We ran r2SCAN with HSE06 band edges on O-site F (F_O) in ordered Sn0.25Ge0.75O2 (Immm) (4j position, fractional coordinates 0.5, 0, 0.31, at the defect's most favourable allowed chemical potentials) (remark: further charges may be stable) and found that its formation energy ΔEf with the Fermi level at the center of the bandgap is -0.68 eV.